NaBeScTe₃ in Cmcm, orthorhombic | r2SCAN+rVV10 | m_e* along a: 0.28 mₑ | electron effective mass m_e* along the b direction: 1.2 mₑ | conduction-band effective mass along c: 1.5 mₑ
Hg₂Mo₂O₇ in P2/c, monoclinic | DFT-r2SCAN | electron effective mass at 5° from the normal to the bc plane: 1.3 mₑ | electron effective mass m_e* along the b direction: 2.8 mₑ | conduction-band effective mass at 5° from the c axis: 8.3 mₑ